* RbLiPb<sub>2</sub>Te<sub>3</sub> (P-6m2, hexagonal): r2SCAN, of the electrons alone, at long wavelengths optical birefringence 0.557, n 2.916
* KNaBe<sub>2</sub>F<sub>6</sub> (Cm, monoclinic): r2SCAN, of the electrons alone, at long wavelengths optical birefringence 0.007, n 1.338